First-principles data

MgCdZn2O4 (space group Pm), +2% biaxial strain in the (010) plane by WC -> calculated bandgap energy 0.65 eV
Rh₈GeSb₂ (space group Immm, No. 71) by DFT (r2SCAN) -> width of the photon-energy range with hyperbolic dispersion 0.00 eV, average interband ε₂ between 800 and 2500 nm 52
BaPtPuO6 (space group P-31c) by DFT (r2SCAN) -> m_e* (DOS) 15 m_e, N_C (300 K) 1.4e+21 cm^-3, CB1–CB2 separation within the CBM spin channel 0.00 eV, energy distance to the bottom of the conduction band of opposite spin 0.63 eV, m_h* 8.8 m_e, valence band DOS mass 3.5 m_e
La₄O₄S₃ (space group Amm2, No. 38) by DFT (r2SCAN) -> electron band mass 0.53 m_e
ZrRhAs (space group F-43m, No. 216) by DFT (PBEsol) -> length of lattice vector a 6.035 angstrom
Zr₄WZn₃ (space group P4/mmm, No. 123) by DFT (r2SCAN) -> avg. Bader charge (Zr) 1.15 e, avg. Bader charge (W) -1.43 e, avg. Bader charge (Zn) -1.05 e
CaHf₂Pt₃ (space group P4/mmm, No. 123) by MACE-MPA-0 (machine-learned potential) -> minimum optical phonon frequency ω_min at the Γ point (imaginary modes negative) 41.92 cm-1
Au₂S (space group Cmcm, No. 63) by r2SCAN shifted to the HSE06 gap -> long-wavelength refractive index 3.13, ε_inf 9.77, index of refraction n for 589 nm light 3.59, birefringence in the long-wavelength limit 0.315, birefringence (λ = 589 nm) 0.222, direct absorption edge (α = 1 μm⁻¹) 1.13 eV
YLu₂ScO₆ (space group R3, No. 146), P_O (site 1 of 2), 1/24 substitution by DD-RSH-CAM -> calculated energy separation between the highest filled and lowest empty states 2.588 eV, total spin moment m_s of the cell 1 μB, largest local spin magnetic moment μ_spin 0.467 μB
Ba₈PdZn₂ (space group C2/m, No. 12) by r2SCAN+rVV10 -> E_form -0.13 eV/atom
Sr4Mn4Sn3Ge (space group I4mm) by DFT (PBEsol) (remark: not the ground state) -> volumetric mass density 5.429 g/cm3, average nearest-neighbor distance 2.842 angstrom, length of lattice vector a 6.443 angstrom, cell length c 14.72 angstrom, average distance d_avg from Sn to the 4 nearest atoms 2.742 angstrom, average distance d_avg from Ge to the 4 nearest atoms 2.541 angstrom
orthorhombic PbZrO₃(011)/trigonal BaMg₂Sb₂(10-11) interface by r2SCAN+rVV10 with HSE06 band edges -> ΔE_v (PbZrO₃ relative to BaMg₂Sb₂) -2.50 eV, ΔE_c (PbZrO₃ relative to BaMg₂Sb₂) -0.14 eV
Sr₆TeSe₂S₃ (space group C2/m, No. 12) by r2SCAN+rVV10 -> calculated bandgap energy 2.25 eV
Fr₂NbSeICl₄ (space group I4mm, No. 107) by DFT (r2SCAN) -> electron band mass 2.69 m_e
YAgGa₅ (space group P4/mmm, No. 123) by DFT (r2SCAN) -> real part of the dielectric function at 633 nm -12, imaginary permittivity ε″ at 633 nm 29
La4AuTe3 (space group Cmmm) by DFT (r2SCAN) -> volumetric mass density 7.04 g/cm3, signed distance to the hull of all other phases (positive above) 15 meV per atom, energy of cohesion 4.83 eV/atom, density of states at the Fermi level 0.70 per eV per atom
CuAgSb (space group F-43m, No. 216) by DFT (r2SCAN) -> CIELAB lightness L* 58, CIELAB a* (+ red, − green) 8, CIE b* -33, C*_ab 34
RbCrV₂O₇ (space group P2/c, No. 13), temperature: 600 K by r2SCAN+U -> median heat-carrier speed in the least thermally conductive direction 1.5 km/s, median heat-carrier lifetime in the least thermally conductive direction 6.9 ps
C12H6N2O4Pb (space group Pmn21) by r2SCAN + SOC -> spin splitting of the valence band 0.00 meV, conduction-electron spin splitting 0.00 meV
TlInCr₂O₈·2H₂O (space group C2/m, No. 12) by DFT (r2SCAN) -> energy above the convex hull 0.0 meV per atom, energy of cohesion 4.25 eV/atom, volumetric mass density 4.41 g/cm3, DFT+SOC formation energy -1.505 eV/atom
V₂WSe₄S₂ (space group P3m1, No. 156) by r2SCAN+rVV10 (remark: has imaginary modes; may be too low, without LO-TO splitting) -> max. phonon frequency 422 cm-1
Cs₈AuI₄Cl₃ (space group R-3m, No. 166) by r2SCAN+rVV10 -> energy above the convex hull 58 meV per atom, energy of cohesion 3.00 eV/atom, volumetric mass density 3.98 g/cm3, DFT+SOC formation energy -1.747 eV/atom
BaZn3Ga (space group I4mm) by DFT (PBEsol) -> E_form -0.26 eV/atom
monoclinic Nb₂O₅(001)/tetragonal InGaP₂(100) [zincblende (110)] interface by r2SCAN+rVV10 -> W_sep 0.559 J/m2, minimum atom–atom distance between film and substrate 1.62 angstrom, interface dipole 0.118 eV